SrMg₁₄NiO₁₆ in Pmmm, orthorhombic / r2SCAN+U / distance to the convex hull: 98 meV/atom / density: 3.89 g/cc
Pb₅Ge₃O₁₁ in P3, trigonal / DFT (r2SCAN) / distance to the convex hull: 0.0 meV/atom / E_coh: 4.57 eV atom⁻¹ / density: 7.25 g/cc / energy of formation including the spin-orbit interaction: -1.487 eV atom⁻¹; vs measured: density 7.33 g/cm³ (trigonal, single crystal, bulk density)
C₁₇H₂₀O₃ in P1̄, triclinic / r2SCAN+rVV10 / distance to the convex hull: 153 meV/atom / E_coh: 4.86 eV atom⁻¹ / density: 1.35 g/cc
Na2CuHgCl6 in P1 / r2SCAN+rVV10 / distance to the convex hull: 38 meV/atom / E_coh: 2.82 eV atom⁻¹ / density: 3.66 g/cc / energy of formation including the spin-orbit interaction: -1.313 eV atom⁻¹